formula  theory  remark  result
C2221 BaNb2O6(010) on Fd-3m La2Zr2O7(110)  r2SCAN+rVV10 with HSE06 band edges  -  hole barrier from BaNb$_2$O$_6$ into La$_2$Zr$_2$O$_7$ -0.23 eV; electron barrier from La$_2$Zr$_2$O$_7$ into BaNb$_2$O$_6$ -1.44 eV
Pbam Pb3O4(100) on F-43m SiGe(110)  r2SCAN+rVV10 with HSE06 band edges  -  hole barrier from Pb$_3$O$_4$ into SiGe -1.31 eV; electron barrier from SiGe into Pb$_3$O$_4$ -0.57 eV
Cs$_2$O(0001) (R$\bar{3}$m)/ScTaO$_4$(010) (P2/c) stack  r2SCAN+rVV10 with HSE06 band edges  -  hole barrier from Cs$_2$O into ScTaO$_4$ 4.66 eV; electron barrier from ScTaO$_4$ into Cs$_2$O 1.13 eV
I4/mmm Ba2ZrS4(001) on Pnma LaBO3(101)  r2SCAN+rVV10 with HSE06 band edges  -  hole barrier from Ba$_2$ZrS$_4$ into LaBO$_3$ 1.96 eV; electron barrier from LaBO$_3$ into Ba$_2$ZrS$_4$ -3.41 eV
CaO$_2$H$_2$(0001) (P$\bar{3}$m1)/ZrS$_2$(0001) (P$\bar{3}$m1) stack  r2SCAN+rVV10 with HSE06 band edges  -  hole barrier from CaO$_2$H$_2$ into ZrS$_2$ 0.482 eV; electron barrier from ZrS$_2$ into CaO$_2$H$_2$ 4.95 eV
NiTiO$_3$(0001) (R$\bar{3}$)/InAs(111)A (F$\bar{4}$3m) stack  r2SCAN+rVV10 with HSE06 band edges  -  hole barrier from NiTiO$_3$ into InAs -2.59 eV; electron barrier from InAs into NiTiO$_3$ 1.29 eV
Al$_4$C$_3$(0001) (R$\bar{3}$m)/BAs(111)A (F$\bar{4}$3m) stack, lattice match 2  r2SCAN+rVV10 with HSE06 band edges  -  hole barrier from Al$_4$C$_3$ into BAs -1.30 eV; electron barrier from BAs into Al$_4$C$_3$ -0.912 eV
BaSnO$_3$(110) (Pm$\bar{3}$m)/CuInSe$_2$(110) (I$\bar{4}$2d) stack  r2SCAN+rVV10 with HSE06 band edges  -  hole barrier from BaSnO$_3$ into CuInSe$_2$ -2.50 eV; electron barrier from CuInSe$_2$ into BaSnO$_3$ -0.662 eV
Ga$_2$Te$_5$(121) (I4/m)/ZnTe(100) (F$\bar{4}$3m) stack  r2SCAN+rVV10 with HSE06 band edges  -  hole barrier from Ga$_2$Te$_5$ into ZnTe -0.590 eV; electron barrier from ZnTe into Ga$_2$Te$_5$ -1.13 eV
PdSe$_2$(001) (Pbca)/Cu$_2$ZnSiTe$_4$(001) (I$\bar{4}$2m) stack  r2SCAN+rVV10 with HSE06 band edges  -  hole barrier from PdSe$_2$ into Cu$_2$ZnSiTe$_4$ -0.19 eV
YTaO$_4$(001) (P2/c)/Zn$_2$PN$_3$(100) (Cmc2$_1$) stack  r2SCAN+rVV10 with HSE06 band edges  -  hole barrier from YTaO$_4$ into Zn$_2$PN$_3$ -1.22 eV; electron barrier from Zn$_2$PN$_3$ into YTaO$_4$ 0.20 eV
CaAl$_4$O$_7$(100) (C2/c)/Ba$_2$ZnO$_3$(001) (C2/c) stack  r2SCAN+rVV10 with HSE06 band edges  -  hole barrier from CaAl$_4$O$_7$ into Ba$_2$ZnO$_3$ -1.20 eV; electron barrier from Ba$_2$ZnO$_3$ into CaAl$_4$O$_7$ 0.21 eV
CsS(011) (Immm)/Ge(110) (Fd$\bar{3}$m) stack  r2SCAN+rVV10 with HSE06 band edges  -  hole barrier from CsS into Ge -0.91 eV; electron barrier from Ge into CsS 1.13 eV
Pm-3m SrTiO3(110) on F-43m SiGe(110)  r2SCAN+rVV10 with HSE06 band edges  -  hole barrier from SrTiO$_3$ into SiGe -3.26 eV; electron barrier from SiGe into SrTiO$_3$ -0.930 eV
Nb$_2$O$_5$(100) (C2/c)/Mg$_2$Sn(111) (Fm$\bar{3}$m) stack  r2SCAN+rVV10 with HSE06 band edges  -  hole barrier from Nb$_2$O$_5$ into Mg$_2$Sn -4.22 eV; electron barrier from Mg$_2$Sn into Nb$_2$O$_5$ -0.15 eV
LaLuO$_3$(100) (Pnma)/Cu$_2$CdSiTe$_4$(110) (I$\bar{4}$2m) stack  r2SCAN+rVV10 with HSE06 band edges  -  hole barrier from LaLuO$_3$ into Cu$_2$CdSiTe$_4$ -1.87 eV; electron barrier from Cu$_2$CdSiTe$_4$ into LaLuO$_3$ 3.55 eV
R-3c Al2O3(01-12) on P41212 TeO2(100)  r2SCAN+rVV10 with HSE06 band edges  -  hole barrier from Al$_2$O$_3$ into TeO$_2$ -1.09 eV; electron barrier from TeO$_2$ into Al$_2$O$_3$ 2.98 eV
Pmc21 ScAlN2(010) [wurtzite (10-10)] on F-43m GaN(100)  r2SCAN+rVV10 with HSE06 band edges  -  hole barrier from ScAlN$_2$ into GaN 0.24 eV; electron barrier from GaN into ScAlN$_2$ 1.45 eV
SiGe(110) (F$\bar{4}$3m)/KLaTe$_2$(10$\bar{1}$4) (R$\bar{3}$m) stack  r2SCAN+rVV10 with HSE06 band edges  -  hole barrier from SiGe into KLaTe$_2$ 0.680 eV; electron barrier from KLaTe$_2$ into SiGe -0.271 eV
ZnSiAs$_2$(101) (I$\bar{4}$2d)/CuGaSe$_2$(101) (I$\bar{4}$2d) stack, lattice match 2  r2SCAN+rVV10 with dielectric-dependent hybrid r2SCAN band edges  this method missed its lab check  hole barrier from ZnSiAs$_2$ into CuGaSe$_2$ 0.46 eV; electron barrier from CuGaSe$_2$ into ZnSiAs$_2$ 0.91 eV
SrS$_2$(112) (I4/mcm)/CuAlTe$_2$(110) (I$\bar{4}$2d) stack  r2SCAN+rVV10 with HSE06 band edges  -  hole barrier from SrS$_2$ into CuAlTe$_2$ -0.77 eV; electron barrier from CuAlTe$_2$ into SrS$_2$ -0.51 eV
BaTiF$_6$(01$\bar{1}$2) (R$\bar{3}$m)/AlF$_3$(01$\bar{1}$2) (R$\bar{3}$c) stack  r2SCAN+rVV10 with HSE06 band edges  -  hole barrier from BaTiF$_6$ into AlF$_3$ 0.58 eV; electron barrier from AlF$_3$ into BaTiF$_6$ -3.53 eV
La$_2$O$_3$(0001) (P$\bar{3}$m1)/Bi$_2$Te$_2$S(0001) (R$\bar{3}$m) stack  r2SCAN+rVV10 with HSE06 band edges  -  hole barrier from La$_2$O$_3$ into Bi$_2$Te$_2$S -1.55 eV
Fm-3m NaCl(100) on Cmcm MgTi2O5(001)  r2SCAN+rVV10 with HSE06 band edges  -  hole barrier from NaCl into MgTi$_2$O$_5$ -1.22 eV; electron barrier from MgTi$_2$O$_5$ into NaCl 1.02 eV
F-43m GaP(100) on Pnma LaScO3(100)  r2SCAN+rVV10 with HSE06 band edges  -  hole barrier from GaP into LaScO$_3$ 3.03 eV; electron barrier from LaScO$_3$ into GaP -0.59 eV
Ba$_2$OTe(001) (P4/nmm)/RbO(011) (Immm) stack  r2SCAN+rVV10 with HSE06 band edges  -  hole barrier from Ba$_2$OTe into RbO -1.24 eV; electron barrier from RbO into Ba$_2$OTe -2.32 eV
MoS$_2$(0001) (R3m)/MoSe$_2$(0001) (P6$_3$/mmc) stack  r2SCAN+rVV10 with HSE06 band edges  -  hole barrier from MoS$_2$ into MoSe$_2$ -0.40 eV; electron barrier from MoSe$_2$ into MoS$_2$ -0.39 eV
AgAlSe$_2$(101) (I$\bar{4}$2d)/AgInS$_2$(101) (I$\bar{4}$2d) stack  HSE06  not checked against measurements  hole barrier from AgAlSe$_2$ into AgInS$_2$ 0.08 eV; electron barrier from AgInS$_2$ into AgAlSe$_2$ 0.94 eV
CdZnTe$_2$(100) (P$\bar{4}$m2) [zincblende (110)]/ScVO$_4$(100) (I4$_1$/amd) stack  r2SCAN+rVV10 with HSE06 band edges  -  hole barrier from CdZnTe$_2$ into ScVO$_4$ 3.59 eV; electron barrier from ScVO$_4$ into CdZnTe$_2$ 0.98 eV
AlInN$_2$(010) (Pmc2$_1$) [wurtzite (10-10)]/GaN(10$\bar{1}$0) (P6$_3$mc) stack  r2SCAN+rVV10 with HSE06 band edges  -  hole barrier from AlInN$_2$ into GaN 0.01 eV; electron barrier from GaN into AlInN$_2$ -0.67 eV
CdCN$_2$(01$\bar{1}$2) (R$\bar{3}$m)/PrOCl(001) (P4/nmm) stack  r2SCAN+rVV10 with HSE06 band edges  4f levels left out  hole barrier from CdCN$_2$ into PrOCl 2.52 eV; electron barrier from PrOCl into CdCN$_2$ 0.23 eV
GeSb$_2$Te$_4$(0001) (R$\bar{3}$m)/SrV$_2$O$_6$(100) (Pnma) stack  r2SCAN+rVV10 with HSE06 band edges  -  hole barrier from GeSb$_2$Te$_4$ into SrV$_2$O$_6$ 3.77 eV